First-principles data

According to r2SCAN, Ba2Ag3In4Al (P-4m2, tetragonal) has a Ba 5d PDOS at E_F (states/eV/Ba atom) of 0.61, an Ag 4d PDOS at E_F (states/eV/Ag atom) of 0.059, an In 5s PDOS at E_F (states/eV/In atom) of 0.044, an In 5p PDOS at E_F (states/eV/In atom) of 0.62 and an Al 3p PDOS at E_F (states/eV/Al atom) of 0.26. At the r2SCAN level, ordered TiPdCuIn0.5Al0.5 (P-4m2, tetragonal) shows a Ti 3d PDOS at E_F (states/eV/Ti atom) of 1.21, a Pd 4d PDOS at E_F (states/eV/Pd atom) of 0.19, a Cu 3d PDOS at E_F (states/eV/Cu atom) of 0.16, an In 5s PDOS at E_F (states/eV/In atom) of 0.013, an In 5p PDOS at E_F (states/eV/In atom) of 0.19 and an Al 3p PDOS at E_F (states/eV/Al atom) of 0.31. At the r2SCAN level, La2Ag15In2 (R-3m, rhombohedral) shows a La 5d PDOS at E_F (states/eV/La atom) of 1.71, a La 4f PDOS at E_F (states/eV/La atom) of 0.10, an Ag 4d PDOS at E_F (states/eV/Ag atom) of 0.069, an In 5s PDOS at E_F (states/eV/In atom) of 0.042 and an In 5p PDOS at E_F (states/eV/In atom) of 0.80. At the r²SCAN+rVV10 level, PdSbTe (P21/c) shows a Pd 4d PDOS at E_F (states/eV/Pd atom) of 0.37, a Sb 5s PDOS at E_F (states/eV/Sb atom) of 0.11, a Sb 5p PDOS at E_F (states/eV/Sb atom) of 0.38, a Te 5s PDOS at E_F (states/eV/Te atom) of 0.048 and a Te 5p PDOS at E_F (states/eV/Te atom) of 0.43. According to r2SCAN, HfZrFeSi2 (C2/m, monoclinic) has a Hf 5d PDOS at E_F (states/eV/Hf atom) of 0.58, a Zr 4d PDOS at E_F (states/eV/Zr atom) of 0.52, a Fe 3d PDOS at E_F (states/eV/Fe atom) of 0.84 and a Si 3p PDOS at E_F (states/eV/Si atom) of 0.10. At the r2SCAN level, Sr2YAu2 (P4/mbm, tetragonal) shows a Sr 4d PDOS at E_F (states/eV/Sr atom) of 0.50, an Y 4d PDOS at E_F (states/eV/Y atom) of 1.27 and an Au 5d PDOS at E_F (states/eV/Au atom) of 0.041. According to r2SCAN, Ni7SiAs2P2 (I4/mmm) has a Ni 3d PDOS at E_F (states/eV/Ni atom) of 0.33, a Si 3p PDOS at E_F (states/eV/Si atom) of 0.18, an As 4s PDOS at E_F (states/eV/As atom) of 0.067, an As 4p PDOS at E_F (states/eV/As atom) of 0.39 and a P 3p PDOS at E_F (states/eV/P atom) of 0.24. At the r2SCAN level, TiCuSi (P-62m, hexagonal) shows a Ti 3d PDOS at E_F (states/eV/Ti atom) of 0.59, a Cu 3d PDOS at E_F (states/eV/Cu atom) of 0.048 and a Si 3p PDOS at E_F (states/eV/Si atom) of 0.058. At the r2SCAN level, Hf3Cu4Si4 (Immm, orthorhombic) shows a Hf 5d PDOS at E_F (states/eV/Hf atom) of 0.60, a Cu 3d PDOS at E_F (states/eV/Cu atom) of 0.084 and a Si 3p PDOS at E_F (states/eV/Si atom) of 0.12. According to r2SCAN, La4ON3 (Pm-3m, cubic) has a La 5d PDOS at E_F (states/eV/La atom) of 0.31, a La 4f PDOS at E_F (states/eV/La atom) of 0.043, an O 2p PDOS at E_F (states/eV/O atom) of 0.016 and a N 2p PDOS at E_F (states/eV/N atom) of 0.054. At the r2SCAN level, EuIr3Ge7 (R-3c, rhombohedral) shows a Eu 5d PDOS at E_F (states/eV/Eu atom) of 0.081, a Eu 4f PDOS at E_F (states/eV/Eu atom) of 2.01, an Ir 5d PDOS at E_F (states/eV/Ir atom) of 0.17, a Ge 4s PDOS at E_F (states/eV/Ge atom) of 0.021 and a Ge 4p PDOS at E_F (states/eV/Ge atom) of 0.10. At the r2SCAN level, SrSc2Ga4 (Immm, orthorhombic) shows a Sr 4d PDOS at E_F (states/eV/Sr atom) of 0.37, a Sc 3d PDOS at E_F (states/eV/Sc atom) of 0.92, a Ga 4s PDOS at E_F (states/eV/Ga atom) of 0.011 and a Ga 4p PDOS at E_F (states/eV/Ga atom) of 0.35. At the r2SCAN level, La2Au3Ga4Sn (P-4m2) shows a La 5d PDOS at E_F (states/eV/La atom) of 0.62, a La 4f PDOS at E_F (states/eV/La atom) of 0.097, an Au 5d PDOS at E_F (states/eV/Au atom) of 0.080, a Ga 4s PDOS at E_F (states/eV/Ga atom) of 0.044, a Ga 4p PDOS at E_F (states/eV/Ga atom) of 0.26 and a Sn 5s PDOS at E_F (states/eV/Sn atom) of 0.043. At the r²SCAN+rVV10 level, Ga2BiSb (I-42d, tetragonal) shows a Ga 4s PDOS at E_F (states/eV/Ga atom) of 0.00, a Ga 4p PDOS at E_F (states/eV/Ga atom) of 0.001, a Bi 6s PDOS at E_F (states/eV/Bi atom) of 0.00, a Bi 6p PDOS at E_F (states/eV/Bi atom) of 0.005, a Sb 5s PDOS at E_F (states/eV/Sb atom) of 0.00 and a Sb 5p PDOS at E_F (states/eV/Sb atom) of 0.005. According to r²SCAN+U, Ca2NiVO6 (P21/m, monoclinic) has a Ca 3d PDOS at E_F (states/eV/Ca atom) of 0.008, a Ni 3d PDOS at E_F (states/eV/Ni atom) of 0.33, a V 3d PDOS at E_F (states/eV/V atom) of 0.040 and an O 2p PDOS at E_F (states/eV/O atom) of 0.18. At the r2SCAN level, Y6SbP3S2 (C2/m, monoclinic) shows an Y 4d PDOS at E_F (states/eV/Y atom) of 0.45, a Sb 5s PDOS at E_F (states/eV/Sb atom) of 0.002, a Sb 5p PDOS at E_F (states/eV/Sb atom) of 0.12, a P 3p PDOS at E_F (states/eV/P atom) of 0.069 and a S 3p PDOS at E_F (states/eV/S atom) of 0.063. At the r2SCAN level, ordered Ni3Sn0.75Si0.25 (P4/mmm, tetragonal) shows a Ni 3d PDOS at E_F (states/eV/Ni atom) of 0.48, a Sn 5s PDOS at E_F (states/eV/Sn atom) of 0.004, a Sn 5p PDOS at E_F (states/eV/Sn atom) of 0.075 and a Si 3p PDOS at E_F (states/eV/Si atom) of 0.076. At the r2SCAN level, Sr4Ce3PaN8 (R-3m, rhombohedral) shows a Sr 4d PDOS at E_F (states/eV/Sr atom) of 0.17, a Ce 5d PDOS at E_F (states/eV/Ce atom) of 0.11, a Ce 4f PDOS at E_F (states/eV/Ce atom) of 2.55, a Pa 6d PDOS at E_F (states/eV/Pa atom) of 0.073, a Pa 5f PDOS at E_F (states/eV/Pa atom) of 0.12 and a N 2p PDOS at E_F (states/eV/N atom) of 0.012. According to r2SCAN, Cu5Zn7In (Imm2, orthorhombic) has a Cu 3d PDOS at E_F (states/eV/Cu atom) of 0.043, a Zn 3d PDOS at E_F (states/eV/Zn atom) of 0.004, an In 5s PDOS at E_F (states/eV/In atom) of 0.091 and an In 5p PDOS at E_F (states/eV/In atom) of 0.19. At the r2SCAN level, Zr2FeH5 (P4/ncc, tetragonal) shows a Zr 4d PDOS at E_F (states/eV/Zr atom) of 0.40, a Fe 3d PDOS at E_F (states/eV/Fe atom) of 0.63 and a H 1s PDOS at E_F (states/eV/H atom) of 0.011. According to r2SCAN, FrTl2In (P21/m, monoclinic) has a Tl 6s PDOS at E_F (states/eV/Tl atom) of 0.075, a Tl 6p PDOS at E_F (states/eV/Tl atom) of 0.52, an In 5s PDOS at E_F (states/eV/In atom) of 0.059 and an In 5p PDOS at E_F (states/eV/In atom) of 0.50. At the r2SCAN level, Y2Pt4CuGe3 (P-4m2) shows an Y 4d PDOS at E_F (states/eV/Y atom) of 0.63, a Pt 5d PDOS at E_F (states/eV/Pt atom) of 0.38, a Cu 3d PDOS at E_F (states/eV/Cu atom) of 0.13, a Ge 4s PDOS at E_F (states/eV/Ge atom) of 0.031 and a Ge 4p PDOS at E_F (states/eV/Ge atom) of 0.36. At the r2SCAN level, Au3Zn2Ga2 (C2/m) shows an Au 5d PDOS at E_F (states/eV/Au atom) of 0.085, a Zn 3d PDOS at E_F (states/eV/Zn atom) of 0.006, a Ga 4s PDOS at E_F (states/eV/Ga atom) of 0.13 and a Ga 4p PDOS at E_F (states/eV/Ga atom) of 0.35. At the r2SCAN level, LaRhCuZn (R3m) shows a La 5d PDOS at E_F (states/eV/La atom) of 0.62, a La 4f PDOS at E_F (states/eV/La atom) of 0.070, a Rh 4d PDOS at E_F (states/eV/Rh atom) of 0.37, a Cu 3d PDOS at E_F (states/eV/Cu atom) of 0.084 and a Zn 3d PDOS at E_F (states/eV/Zn atom) of 0.015.